Task: estimate the r²SCAN result for antimony-121 Mössbauer spectra of gold indium tin antimonide (Au7In2SnSb2) (C2/m).
Answer: isomer shift against InSb (Sb) -2.28 mm/s, quadrupole coupling (Sb) -4.45 mm/s, field gradient Vzz (Sb) 10.2 ×10²¹ V/m² and field gradient's asymmetry (Sb) 0.47

Q: What does r2SCAN+rVV10 give for antimony-121 Mössbauer spectra of lanthanum yttrium antimonide (La3YSb2) (Ibam)?
A: The isomer shift against InSb (Sb) is 1.49 mm/s, the quadrupole coupling (Sb) is -1.65 mm/s, the field gradient Vzz (Sb) is 3.77 ×10²¹ V/m² and the field gradient's asymmetry (Sb) is 0.13.

Task: estimate the r2SCAN+rVV10 result for antimony-121 Mössbauer spectra of calcium mercury antimonide (Ca2HgSb) (Amm2).
Answer: isomer shift against InSb (Sb) 1.11 mm/s, quadrupole coupling (Sb) 5.70 mm/s, field gradient Vzz (Sb) -13.0 ×10²¹ V/m² and field gradient's asymmetry (Sb) 0.04

Q: What does r²SCAN give for antimony-121 Mössbauer spectra of CsV2SbO8 (P-3)?
A: The isomer shift against InSb (Sb) is 9.08 mm/s, the quadrupole coupling (Sb) is 0.19 mm/s, the field gradient Vzz (Sb) is -0.44 ×10²¹ V/m² and the field gradient's asymmetry (Sb) is 0.00.

Q: What does r²SCAN give for antimony-121 Mössbauer spectra of rhodium bismuth antimonide (RhBiSb) (P21/c)?
A: The isomer shift against InSb (Sb) is -0.26 mm/s, the quadrupole coupling (Sb) is 5.60 mm/s, the field gradient Vzz (Sb) is -12.8 ×10²¹ V/m² and the field gradient's asymmetry (Sb) is 0.50.

Q: What does r²SCAN give for antimony-121 Mössbauer spectra of Au5SiSb (P4/mmm)?
A: The isomer shift against InSb (Sb) is -4.46 mm/s, the quadrupole coupling (Sb) is 1.93 mm/s, the field gradient Vzz (Sb) is -4.41 ×10²¹ V/m² and the field gradient's asymmetry (Sb) is 0.00.